DFT results

At the r2SCAN meta-GGA level, La8MgY2 (C2/m, monoclinic) shows a width of hyperbolic range of 0.00 eV and a mean interband ε2 from 800 to 2500 nm of 53.
At the r2SCAN meta-GGA level, Au4Ba2Sn3Zn (P-4m2, tetragonal) shows a width of hyperbolic range of 0.00 eV and a mean interband ε2 from 800 to 2500 nm of 26.
At the r2SCAN meta-GGA level, CuMg4Sc5 (P4/mmm, tetragonal) shows a width of hyperbolic range of 0.00 eV and a mean interband ε2 from 800 to 2500 nm of 29.
At the r2SCAN meta-GGA level, AuPtSb2Sr (P2_1/m, monoclinic) shows a width of hyperbolic range of 0.00 eV and a mean interband ε2 from 800 to 2500 nm of 32.